Computed values

crystal, space group, functional, result
HfRb2Se6Y2, C2/m, r2SCAN+rVV10, conventional cell volume (Z = 2) 683.8 Å³; volume per atom 31.08 Å³
Ga4HfTi2, Immm, PBEsol, conventional cell volume 225.4 Å³; number of atoms in the cell 14
Ca2NZn, Cmcm, r²SCAN, conventional cell volume 325.0 Å³; number of atoms in the cell 16
Li2Ca2Ta3O10, I4/mmm, r²SCAN, conventional cell volume 408.0 Å³; number of formula units Z 2; volume per atom 12.00 Å³
S2Se4SnTa2, P3m1, r2SCAN+D3(BJ), volume of the unit cell (9 atoms) 207.2 Å³
AgGa4InS4Se4, P-42m, optB88-vdW, conventional cell volume 340.6 Å³; number of formula units Z 1; volume per atom 24.33 Å³
HfSiO4, I41md, SevenNet-l3i5 (machine-learned potential), volume of the conventional unit cell (Z = 4) 249.4 Å³; volume per atom 10.39 Å³
FeGe3La, I4mm, PET-OMAD-S (machine-learned potential), cell volume V 182.4 Å³; number of atoms in the cell 10; volume per atom 18.24 Å³